r2SCAN predicts that NbNiP (Pnma, orthorhombic) has a magnetic moment per formula unit of 0.00 μB. r2SCAN predicts that Y5Ge3 (P63/mcm) has a magnetic moment per formula unit of 0.00 μB. r2SCAN gives manganese tetraboride (Pnnm, orthorhombic) a magnetic moment per formula unit of 0.00 μB. r2SCAN gives Ti2PtC (P63/mmc, hexagonal) a magnetic moment per formula unit of 0.00 μB. r2SCAN+rVV10 predicts that Rb2NaUSe4 (P2/m, monoclinic) has a magnetic moment per formula unit of 0.00 μB. r2SCAN gives Fe5CoB2 (Pmn21) a magnetic moment per formula unit of 13.38 μB. PBE predicts that CoFe (R-3m, rhombohedral) has a magnetic moment per formula unit of 3.76 μB. r2SCAN+U predicts that potassium ferrite (Immm, orthorhombic) has a magnetic moment per formula unit of 0.00 μB.